With MACE-MPA-0 (machine-learned potential), we obtain for Ag5 Au3 Ti6 (space group #38) a unit-cell volume (28 atoms) of 481.3 Å³.

With r2SCAN+U+rVV10, we obtain for CsMnCl4 (space group P4/mmm) a unit-cell volume of 177.4 Å³, a number of atoms in the cell of 6 and a volume per atom of 29.56 Å³.

With r²SCAN, we obtain for fluorite-type Al2Cu (space group #225) a unit-cell volume of 188.4 Å³ and a number of atoms in the cell of 12.

Calculations on Bi1 Ca1 Cs1 (space group #129) with HSEsol yield a unit-cell volume of 263.7 Å³ and a number of atoms in the cell of 6.